DFT results

| Crystal | Space group | System | experiment | Functional | Result |
|---|---|---|---|---|---|
| cubic Ba3PCl3 | Pm-3m | - | - | r²SCAN+rVV10, harmonic | maximum phonon frequency (r2SCAN) 245 cm^-1; r2SCAN vibrational entropy at 298 K 305.9 J/(mol K); r2SCAN most negative phonon frequency (0 if no imaginary modes) 0 cm^-1; r2SCAN rms vibrational amplitude of Ba per Cartesian direction at 0 K 0.0418 Å; r2SCAN Ba-projected mean phonon frequency ⟨ω⟩ 85 cm^-1; ⟨F⟩_Ba (r²SCAN) 69 N/m |
| trigonal LiBiS2 | P-3m1 | - | - | r²SCAN+rVV10, harmonic | ratio of upper to lower edge energy of the lowest-energy phonon gap with the r2SCAN meta-GGA (taken as 1 if gapless) 1; vibrational zero-point energy at the r²SCAN level 29.7 meV per atom; r2SCAN vibrational entropy at 298 K 143.6 J/(mol K) |
| zircon-type EuCrO4 | - | - | - | r²SCAN | vibrational entropy at 50 K 11.4 J/(mol K); vibrational entropy at 100 K 39.6 J/(mol K); vibrational entropy at 200 K 93.0 J/(mol K); vibrational entropy at 298 K 134.4 J/(mol K); vibrational entropy at 600 K 223.2 J/(mol K); vibrational entropy at 1000 K 295.8 J/(mol K) |
| tetragonal Sr6Bi3O2 | I4/mmm | - | - | r²SCAN+rVV10 | C_V at 50 K 126 J/(mol K); C_V at 100 K 202 J/(mol K); C_V at 200 K 250 J/(mol K); C_V at 298 K 262 J/(mol K); C_V at 600 K 272 J/(mol K); C_V at 1000 K 273 J/(mol K) |
| hexagonal LaPdTl | P-62m | - | - | r²SCAN | vibrational entropy at 50 K 29.7 J/(mol K); vibrational entropy at 100 K 69.3 J/(mol K); vibrational entropy at 200 K 117.6 J/(mol K); vibrational entropy at 298 K 147.0 J/(mol K); vibrational entropy at 600 K 198.9 J/(mol K); vibrational entropy at 1000 K 237.0 J/(mol K) |
| tetragonal TaV5Mo4 | P4/mmm | - | - | r²SCAN | E above hull 43 meV per atom; cohesive energy E_c 5.49 eV/atom; total DOS at the Fermi energy 0.94 per eV per atom; bare linear specific-heat coefficient γ_b 22.1 mJ/(mol K²); volumetric mass density 9.35 g/cc; formation enthalpy with spin-orbit coupling -0.104 eV/atom |
| CuAl2-type Mn2B | - | double counting: fixed, bands: pbesol, kelvin: 600 | Mn2B (phase not stated): band gap = 0 eV (a metal, no gap), Sommerfeld coefficient = 13.761 mJ/(mol K²) | PBEsol+DMFT at 600 K with a fixed double counting, paramagnetic | DMFT-calculated electronic gap of the paramagnet 0.0 eV; DMFT quasiparticle mass enhancement m*/m_b 1.80; Sommerfeld parameter γ per f.u. in dynamical mean-field theory (DMFT) 10.3 mJ/(mol K²); largest PM-state long-lived site magnetic moment along one axis calculated with DMFT 0.60 μ_B; maximum DMFT instantaneous local moment √⟨m_z²⟩ 2.10 μ_B |
| V3Ru2Fe2 | - | (0001) film, about 12 Å thick (on the ordered crystal's own axes), with Ni for the outermost Fe | - | PBEsol+DMFT | electronic specific-heat coefficient γ 14.896 mJ/(mol K²) |
| hexagonal Nb5Ge3B | P63/mcm | - | - | r²SCAN, quasi-harmonic to first order, at constant pressure, with the electrons' part, if any | heat capacity at constant pressure at 300 K (r2SCAN) 206.1 J/(mol K) |
| monoclinic HI | C2/c | - | - | r²SCAN+rVV10 | C_V at 50 K 22.0 J/(mol K); C_V at 100 K 27.4 J/(mol K); C_V at 200 K 35.2 J/(mol K); C_V at 298 K 38.2 J/(mol K); C_V at 600 K 42.2 J/(mol K); C_V at 1000 K 45.6 J/(mol K) |
| LaAg5Ga2 | Immm | - | - | r²SCAN | E above hull 98 meV per atom; cohesive energy E_c 3.20 eV/atom; total DOS at the Fermi energy 0.39 per eV per atom; bare linear specific-heat coefficient γ_b 7.44 mJ/(mol K²); volumetric mass density 8.45 g/cc |
| orthorhombic MgPd2As | Cmcm | - | - | r²SCAN | E above hull 51 meV per atom; cohesive energy E_c 3.74 eV/atom; total DOS at the Fermi energy 0.31 per eV per atom; bare linear specific-heat coefficient γ_b 2.96 mJ/(mol K²); volumetric mass density 7.90 g/cc |
| tetragonal Sc4FeIr | P4/mmm | - | - | PBEsol+DMFT | electronic specific-heat coefficient γ 11.094 mJ/(mol K²) |
| orthorhombic Pd2PtAg | Cmmm | - | - | r²SCAN | E above hull 0.0 meV per atom; cohesive energy E_c 4.25 eV/atom; total DOS at the Fermi energy 1.02 per eV per atom; bare linear specific-heat coefficient γ_b 9.64 mJ/(mol K²); volumetric mass density 13.87 g/cc; formation enthalpy with spin-orbit coupling -0.067 eV/atom |
| SrCuF4 | I4/mcm | - | - | r²SCAN | vibrational entropy at 50 K 14.4 J/(mol K); vibrational entropy at 100 K 48.0 J/(mol K); vibrational entropy at 200 K 111.6 J/(mol K); vibrational entropy at 298 K 160.8 J/(mol K); vibrational entropy at 600 K 257.4 J/(mol K); vibrational entropy at 1000 K 332.4 J/(mol K) |
| tetragonal HfNi12Ga3 | P4/mmm | - | - | r²SCAN | E above hull 4 meV per atom; cohesive energy E_c 4.75 eV/atom; total DOS at the Fermi energy 0.56 per eV per atom; bare linear specific-heat coefficient γ_b 21.0 mJ/(mol K²); volumetric mass density 9.89 g/cc; formation enthalpy with spin-orbit coupling -0.331 eV/atom |